First-principles data

| compound | space group | system | method | remark | top optical phonon [cm⁻¹] |
|---|---|---|---|---|---|
| stibnite S₃Sb₂ | Pnma, No. 62 | +1% axial strain in the [001] direction | HSE06+D3 | without LO-TO splitting | 362 |